Simulation summary

Cd4SeTe3 (No. 156) / Stillinger-Weber (force field) / Hill-averaged shear modulus G_H: 21.98 GPa / aggregate Young's modulus Y (VRH): 56.73 GPa / C11: 75.84 GPa / C12: 31.54 GPa / C13: 27.88 GPa / C33: 79.71 GPa
LuYO2(O2) (No. 8) / r2SCAN+rVV10 / volume: 12 Å^3/atom
Pd2TiSb (P4/mmm) / r2SCAN / calculated band-gap energy: 0.0 eV
Hf2CN (No. 12), at a pressure of 4.5 GPa / PBEsol (remark: doubtful: two programs disagree under PBEsol) / optical reflectivity at a wavelength of 589 nm: 36.61 % / extinction coefficient at 589 nm: 1.659 / extinction coefficient at 193 nm: 2.013